formula	space group	case	functional	remark	result
monoclinic Bi2GaBa	C2/c	-	r2SCAN+rVV10	-	average Bader volume of Ba 29.3 Å3; average Bader volume of Ga 22.2 Å3; average Bader volume of Bi 39.3 Å3
Sc2Se2Te	Immm	(100) surface, 3.9 Å film	HSEsol	-	computed Eg 1.99 eV
triclinic C11H16N2O3	P-1	-	r2SCAN+rVV10	-	average Bader volume of C 8.0 Å3; average Bader volume of H 6.2 Å3; average Bader volume of O 17.9 Å3; average Bader volume of N 13.0 Å3
tetragonal ZnIr2Ge	P4/mmm	-	r²SCAN	-	number of electrons in occupied 5d states per Ir atom 8.3; occupied Ir 5d band centre relative to EF -3.51 eV; number of electrons in occupied 3d states per Zn atom 10; occupied Zn 3d band centre relative to EF -7.73 eV; number of electrons in occupied 4s states per Ge atom 1.4; occupied Ge 4s band centre relative to EF -10.61 eV
tetragonal Ga4GeSb2Se	I-42m	-	r2SCAN+rVV10	-	ΔEf -0.25 eV atom⁻¹
orthorhombic Ga2AuPtLa	Cmme	Ni dopant on a Pt site, on 1 of 6 sublattice sites	PBEsol	-	lattice constant a 6.188 angstrom; unit-cell edge length b 6.149 angstrom; c-axis length 10.26 angstrom; average bond length at the dopant site (5 nearest neighbors) 2.387 angstrom; relative change in volume per atom -1.138 %
Se-Ge glass (30 at.% Ge, balance Se)	-	-	r2SCAN+D3	a learned potential made the glass	formation energy -0.172 eV atom⁻¹
rhombohedral chromic oxide	R-3c	wavelength: 193	HSE06	-	HSE06 refractive index at 193 nm 2.72; birefringence Δn (λ = 193 nm, HSE06 bands) 0.042
2H-SnS2	P-3m1	Er on Sn's site	HSE06	4f levels left out	transition level (-/+) above Ev 0.81 eV; transition level (-/+) below Ec 1.59 eV
orthorhombic InY2N	Cmcm	-	r²SCAN	-	ε2 at 0.5 eV excluding the intraband (Drude) term 18; ε2 at 0.75 eV excluding the intraband (Drude) term 17; ε2 at 1 eV excluding the intraband (Drude) term 16; ε2 at 1.25 eV excluding the intraband (Drude) term 13; ε2 at 1.5 eV excluding the intraband (Drude) term 14; ε2 at 2 eV excluding the intraband (Drude) term 13
tetragonal In2GeSe	I-42d	-	r²SCAN	-	ρ 5.34 g cm⁻³; cohesive energy Ec 3.14 eV atom⁻¹
monoclinic Ag2GeS3	Cc	-	r²SCAN	-	elastic constant C11 69.5 GPa; elastic constant C12 44.5 GPa; elastic constant C13 39.3 GPa; elastic constant C22 97.4 GPa; elastic constant C23 45.5 GPa; elastic constant C33 84.0 GPa
monoclinic EuCs3P2S8	P2_1	-	r2SCAN+rVV10	-	number of electrons in occupied 5p states per Cs atom 6.0; occupied Cs 5p band centre relative to EF -7.58 eV; number of electrons in occupied 5d states per Eu atom 1.7; number of electrons in occupied 4f states per Eu atom 6.5; occupied Eu 4f band centre relative to EF -0.90 eV; number of electrons in occupied 3p states per P atom 2.8
orthorhombic ReEuH9	Cmcm	-	r²SCAN	-	number of electrons in occupied 5d states per Eu atom 1.2; occupied Eu 5d band centre relative to the VBM -5.55 eV; number of electrons in occupied 4f states per Eu atom 7.0; occupied Eu 4f band centre relative to the VBM -0.15 eV; number of electrons in occupied 5d states per Re atom 6.0; occupied Re 5d band centre relative to the VBM -5.24 eV
monoclinic MnGeSe3	P2_1/m	-	r2SCAN+rVV10	-	highest lattice vibrational frequency 261 1/cm; mean vibrational frequency 142 1/cm; Debye temperature from the mean phonon frequency 273 K; max. phononic bandgap width 28 1/cm; zero-point vibrational energy 26.4 meV/atom; specific heat cv at 298 K 0.327 kJ/(kg K)
triclinic C16H12N2O6Zn	P-1	-	r2SCAN+rVV10	-	electron effective mass along a direction 12° from [100] 1.9 m₀; effective mass of electrons (18° from the normal to the a–c plane) 4.3 m₀